{"formula": "zinc iron rhodium oxide Zn2Fe3RhO8", "sg": "R-3m", "case": "T = 300 K", "xc": "r2SCAN+U", "intragrain lattice thermal conductivity along a for a grain size of 100 nm [W/(m K)]": 9.1, "κ_L along b in a single 100 nm grain [W/(m K)]": 9.1, "κ_L along c in a single 100 nm grain [W/(m K)]": 8.9}
{"formula": "KBS2O8", "sg": "P4/ncc", "case": "T = 300 K", "xc": "r2SCAN", "intragrain lattice thermal conductivity along a for a grain size of 100 nm [W/(m K)]": 0.83, "κ_L along b in a single 100 nm grain [W/(m K)]": 0.83, "κ_L along c in a single 100 nm grain [W/(m K)]": 3.3}
{"formula": "NiVB2O6", "sg": "P-1", "case": "T = 600 K", "xc": "r2SCAN+U", "intragrain lattice thermal conductivity along a for a grain size of 100 nm [W/(m K)]": 6.1, "κ_L along b in a single 100 nm grain [W/(m K)]": 6.2, "κ_L along c in a single 100 nm grain [W/(m K)]": 4.8}
{"formula": "thallium platinum sulfide TlPt2S3", "sg": "P-3m1", "case": "T = 300 K", "xc": "r2SCAN", "intragrain lattice thermal conductivity along a for a grain size of 100 nm [W/(m K)]": 2.4, "κ_L along b in a single 100 nm grain [W/(m K)]": 2.4, "κ_L along c in a single 100 nm grain [W/(m K)]": 0.26}
{"formula": "magnesium orthotellurate (Mg3TeO6)", "sg": "R3", "case": "T = 600 K", "xc": "r2SCAN", "intragrain lattice thermal conductivity along a for a grain size of 100 nm [W/(m K)]": 4.1, "κ_L along b in a single 100 nm grain [W/(m K)]": 4.1, "κ_L along c in a single 100 nm grain [W/(m K)]": 3.8}
{"formula": "ZnDyPO", "sg": "R-3m", "case": "T = 300 K", "xc": "r2SCAN", "intragrain lattice thermal conductivity along a for a grain size of 100 nm [W/(m K)]": 5.6, "κ_L along b in a single 100 nm grain [W/(m K)]": 5.6, "κ_L along c in a single 100 nm grain [W/(m K)]": 2.5}
{"formula": "Ca2PF", "sg": "Pmmn", "case": "T = 300 K", "xc": "r2SCAN", "intragrain lattice thermal conductivity along a for a grain size of 100 nm [W/(m K)]": 5.3, "κ_L along b in a single 100 nm grain [W/(m K)]": 6.0, "κ_L along c in a single 100 nm grain [W/(m K)]": 3.9}
{"formula": "AlBaSi5O2N7", "sg": "P1", "case": "T = 600 K", "xc": "r2SCAN", "intragrain lattice thermal conductivity along a for a grain size of 100 nm [W/(m K)]": 4.3, "κ_L along b in a single 100 nm grain [W/(m K)]": 3.6, "κ_L along c in a single 100 nm grain [W/(m K)]": 3.4}